crystal	space group	functional	result
Pd3Co	P4/mmm, No. 123	EAM (force field)	conventional cell volume 55.83 Å³; number of atoms in the cell 4
CoScSi	Pnma, No. 62	PET-OMat-S (machine-learned potential)	conventional cell volume 175.4 Å³; number of atoms in the cell 12; volume per atom 14.62 Å³
AlCuPt	Fmmm, No. 69	SCAN	conventional cell volume (Z = 8) 369.3 Å³; volume per atom 15.39 Å³
Cu8GeSi3O16	C222, No. 21	r²SCAN+U	conventional cell volume 577.9 Å³; number of formula units Z 2
LaSbO4	I41/a, No. 88	r²SCAN+D3(BJ)-ATM	conventional cell volume (Z = 4) 342.4 Å³; volume per atom 14.27 Å³
Ga2Au5Ge2	C2/m, No. 12	r²SCAN	conventional cell volume (18 atoms) 353.8 Å³; volume per atom 19.65 Å³
LiCo2Ni8	C2/m	r²SCAN	conventional cell volume 232.5 Å³; number of atoms in the cell 22; volume per atom 10.57 Å³
Cd2RbBO3Br2	R32, No. 155	AM05	conventional cell volume (hexagonal axes) 747.3 Å³; number of formula units Z 3
BiBaO2I	I4mm, No. 107	PBEsol	conventional cell volume (Z = 2) 237.4 Å³
RuFe3Ta4	P4/mmm, No. 123	r²SCAN	conventional cell volume (8 atoms) 118.3 Å³
GaInS2	P-6m2, No. 187	LDA	conventional cell volume 180.4 Å³; number of formula units Z 2; volume per atom 22.55 Å³
SiS2	P63/mmc	PBE+D3(BJ)	conventional cell volume 104.8 Å³; number of atoms in the cell 6
CaAsO3	Fm-3m, No. 225	AM05	conventional cell volume (Z = 8) 467.2 Å³
t-Se	-	PET-MAD-S 1.6 (machine-learned potential)	conventional cell volume 93.87 Å³; number of atoms in the cell 3; volume per atom 31.29 Å³
BaCsBr3	R3c, No. 161	r²SCAN+rVV10	conventional cell volume (hexagonal axes, Z = 6) 1363 Å³; volume per atom 45.43 Å³
CoPd7	Fm-3m, No. 225	EAM (force field)	conventional cell volume 459.0 Å³; number of formula units Z 4